Simulation summary

Na3Ce2HfS6 [C2/m] by r2SCAN -> nearest neighbours (Hf–S) 2.60 Å, nearest neighbours (Na–S) 2.84 Å, nearest neighbours (Ce–S) 2.85 Å
Cs₂PbS₂ [P2₁/c] by HSE06 -> theoretical least direct gap 2.43 eV, theoretical band gap with spin-orbit coupling 2.24 eV, theoretical least direct gap with spin-orbit coupling 2.24 eV